cerium bromide (P63/m); r2SCAN+U; formation energy: -2.2 eV/atom [experiment: formation enthalpy = -891.4 kJ/mol (298 K)]
Ga3 Ir2 Rh1 Ti3 (P-62m); r²SCAN; absorption of a small sphere in water (400 to 700 nm): 10 μm²/μm³; absorption of a small sphere in water (700 to 1350 nm): 2.1 μm²/μm³
Zn8Ga2Al (C2/m); r²SCAN; field gradient Vzz (Ga): -10.6 ×10²¹ V/m²; field gradient's asymmetry (Ga): 0.31; quadrupole coupling size (Ga): 43.6 MHz; highest NQR line (Ga): 22.2 MHz; field gradient Vzz (Al): -2.07 ×10²¹ V/m²; field gradient's asymmetry (Al): 0.53
MgHg2CdSe4 (I-42m); GW (G0W0@r2SCAN); theoretical least direct gap: 1.31 eV; quasiparticle weight at valence top: 0.75; quasiparticle weight at conduction bottom: 0.78; theoretical band gap with spin-orbit coupling: 1.21 eV; theoretical least direct gap with spin-orbit coupling: 1.21 eV
Au1 Hf6 Mo11 O48 (P1); r2SCAN+rVV10 (remark: the magnetic order is undecided); magnetic moment: 0.0 μB/atom
Ca5InGa2 (Fmmm), neutral Ca-on-In antisite, 32-atom cell; BEEF-vdW; density of states within about 0.4 eV of the Fermi level: 0.875 states/eV per atom
C30H40FeN2S6 (P-1); r2SCAN+rVV10; site moments (Fe): 1.04 μB
interfacial Mg_Ge or Mg_Si defect in the Ge/Si(111) heterostructure, 2D concentration of 1.95×10¹⁴ atoms per cm²; HSE; energy relative to the main interface site (in place of Si, in the interior of Si): 0.96 eV; energy relative to the main interface site (in place of Ge, in the second atomic layer of Ge): 0.00 eV; energy relative to the main interface site (in place of Ge, in the interior of Ge): -0.07 eV
Mg2Zn3Se5 (I-4m2); GGA-PBEsol; lowest optical phonon at the zone centre (negative if imaginary): 41.36 cm⁻¹
Ag2 Ge1 Hg1 S2 Te2 (C2), V(Hg) center, optimal growth conditions for forming the defect; r2SCAN+rVV10 with HSE06 band edges; formation energy with Fermi level in mid gap: 0.94 eV
K1 Mo1 O6 Ta1 (P3); r²SCAN; quadrupole coupling size (Ta): 1184 MHz; highest NQR line (Ta): 254 MHz; field gradient Vzz (Mo): 1.95 ×10²¹ V/m²; field gradient's asymmetry (Mo): 0.00; quadrupole coupling size (Mo): 1.04 MHz; highest NQR line (Mo): 0.311 MHz
a-Co–Hf–Nb–Ta (66 at.% Co, 16 at.% Hf, 11 at.% Nb and 7 at.% Ta); r²SCAN (remark: a learned potential made the glass; some cells are partly ordered); harmonic heat capacity (100 K): 0.172 J/(g K); harmonic heat capacity (150 K): 0.219 J/(g K); harmonic heat capacity (200 K): 0.241 J/(g K); harmonic heat capacity (250 K): 0.252 J/(g K); harmonic heat capacity (300 K): 0.259 J/(g K); harmonic heat capacity (400 K): 0.266 J/(g K)
(11-1)-oriented Lu2 O4 surface (C2/m), outermost layer O, subsurface O and Lu, from the bulk band edges; r²SCAN; surface electron affinity: 1.6 eV
C7H7Ag2BrO8S (P-1); r2SCAN+rVV10; electron mass within layers: 2.8 m_e; electron density of states mass: 3.8 m_e; effective density of conduction states at 300 K: 1.9e+20 per cm³; distance to the next conduction band: 0.16 eV; hole mass: 9.8 m_e; hole mass within layers: 9.5 m_e
O8 Sr3 Ta2 (C2/c), calculated at 300 K; r²SCAN; frequency below which heat is carried in 100 nm grains (50%): 53 cm-1; frequency below which heat is carried in 100 nm grains (90%): 170 cm-1
HfMnZn2 (P21/m), no spin; r²SCAN; formation energy: -0.1 eV/atom
Ca3 La2 (R-3m); r²SCAN; volume: 42 Å³/atom
Cr1 Ge1 Ti1 (Pnma); r²SCAN; magnetic moment: 0.0 μB/atom
Al1 Bi2 Cr1 O6 (R3); GGA-PBEsol; bulk modulus: 143 GPa
Mn3Cr2Si3O12 garnet, calculated at 300 K; r2SCAN+U; frequency below which heat is carried in 100 nm grains (50%): 79 cm-1; frequency below which heat is carried in 100 nm grains (90%): 380 cm-1
C2H4AgN5O5 (Cc); HSE; theoretical band gap: 4.6 eV
Sc3Mg2Cu2 (Cmmm); r²SCAN (remark: metallic, and in good metals electrons carry most of the heat); bulk over shear modulus: 2.84; longitudinal sound speed: 4.91 km/s; transverse sound speed: 2.41 km/s; mean sound speed: 2.70 km/s; Debye temperature: 296 K; minimum lattice thermal conductivity: 0.74 W/(m K)
molybdenum trioxide (P63/m), W(Mo) center; r2SCAN with HSE06 band edges (remark: further charges may be stable); transition level above valence band (+1/0): 0.96 eV; transition level below conduction band (+1/0): 3.36 eV
Ge8 Si1 Sn7 (P1), P(Ge) center (site 2 of 8), 1 in every 16 substituted; HSE; theoretical gap between filled and empty levels: 0.000 eV